Computed values

r2SCAN meta-GGA run on Sn2InAu8 (space group C2/m, monoclinic), -0.75% (001) biaxial strain finished: computed bandgap = 0.00 eV
HSEsol run on ScNb3O6 (space group P6322) finished: formation enthalpy = -2.94 eV/atom
r2SCAN meta-GGA run on Ni3CoCa2 (space group C2/m, monoclinic), lattice fixed to that of Ca2CoPt3 finished: mean density of states in a window of roughly ±0.4 eV centred on E_F = 0.854 states/eV per atom, spin polarization P close to the Fermi level = -6.77 %, Hill-averaged shear modulus G_H = 16.36 GPa, Young's modulus E in the Hill approximation = 43.57 GPa, maximum spin magnetic moment on a single atom = 2.013 μB, isotropic Poisson ratio (VRH) = 0.331
r2SCAN meta-GGA run on Fe2SrP2 (space group I4/mmm, tetragonal), (101) surface plane, terminated by half a plane of Sr, with Fe beneath finished: workfunction = 2.78 eV